| crystal | space group | method | peak figure of merit with holes at 900 K for the lattice scaled from 300 K |
|---|---|---|---|
| Ba₃(CO₃)Cl₄ | Pnma | derived from AMSET without the carriers' screening of phonons (r2SCAN's bands fitted to HSE06's, with spin-orbit coupling), and from the phonons' Boltzmann equation (r2SCAN) | 0.053 |